Calculated properties

According to HSE, Ga3RhO6 (R3) has a computed band gap of 3.80 eV.
At the r2SCANh level, RuNO2F6 (Cmmm) shows a computed band gap of 3.17 eV.
According to HSE, KNa3Ta4Si8O28 (P1) has a computed band gap of 5.56 eV.
According to HSE, PtMgF6 (C2/m) has a computed band gap of 4.61 eV.
According to r²SCAN, strontium iron molybdate (I4/m) has a computed band gap of 0.00 eV. When it is measured, the band gap is 0 eV (tetragonal double perovskite, metallic, no gap).
At the HSE level, NiCeRbS3 (Cmcm) shows a computed band gap of 1.56 eV.
According to HSE, Ru2HgTlO8 (C2/m) has a computed band gap of 0.37 eV.
According to r²SCAN, SrZr2O5 (Pna21) has a computed band gap of 4.00 eV.
According to GW (G0W0 from r2SCAN), ordered ZnSnSb1.5P0.5 (C2) has a computed band gap of 0.56 eV.
At the r²SCAN level, CuPdFe (C2/m) shows a computed band gap of 0.00 eV.
At the HSE level, PdHgCs2Cl6 (I4/mmm) shows a computed band gap of 2.16 eV.
At the r²SCAN level, 2H-ScCuO2 (P63/mmc) (+2% uniaxial strain along [0001], other dimensions held) shows a computed band gap of 2.55 eV. Experiment gives unstrained ScCuO2 (phase not stated) a band gap of 3.5 eV.
At the HSE level, C8H14O2N2 (P-1) shows a computed band gap of 6.23 eV.
At the HSE level, Rb4BrCl3 (Cmmm) shows a computed band gap of 5.89 eV.
At the HSE level, CsIn5S8 (C2/m) shows a computed band gap of 2.37 eV.
At the HSE level, ZnCaK2As2 (Ibam) shows a computed band gap of 1.59 eV.
At the AM05 level, BeCd4S5 (I-4m2) shows a computed band gap of 1.33 eV.
At the HSE level, ordered Hg0.5Zn0.5S0.5Te0.5 (I212121) (uniaxial strain ε = +0.75% along [001]) shows a computed band gap of 1.17 eV.
According to r2SCAN0, YNa3O3 (Pm-3m) has a computed band gap of 4.11 eV.
According to HSE, VAlF6 (R-3) has a computed band gap of 3.72 eV.
According to GGA-PBEsol, the NiNbSi(1 0 0) surface (Pnma) (film 9.3 angstroms in thickness) has a computed band gap of 0.00 eV.
According to HSE06+D3, InHgTeI (P3m1) (-1.6% equibiaxial strain in (0001)) has a computed band gap of 1.71 eV.
At the HISS level, Ag3In5 (Cm) shows a computed band gap of 0.00 eV.
According to HSE, IrScMnO6 (P-31c) has a computed band gap of 0.00 eV.
According to M06-SX, CdSrO2 (P3121) has a computed band gap of 3.03 eV.
According to r²SCAN, Al2Ge2O7 (P2/m) has a computed band gap of 3.30 eV.
According to HSE, ordered Ti0.25Zr0.75 (Pm-3m) has a computed band gap of 0.00 eV. Experiment gives Ti0.25Zr0.75 (alloy, α (hcp), P63/mmc) a band gap of 0 eV (a metal, no gap).
At the HSE level, Ru3MoGe2 (P4/mmm) shows a computed band gap of 0.00 eV.
According to r²SCAN, SnPb4Se3Te2 (I4mm) has a computed band gap of 0.59 eV.
According to rSCAN, Ga2AlB2As5 (P1) has a computed band gap of 0.80 eV.
According to r²SCAN, Al12Ni7Na10O36 (C2) has a computed band gap of 1.82 eV.
According to HSE, NbGa2Ba3O9 (P-3m1) has a computed band gap of 0.00 eV.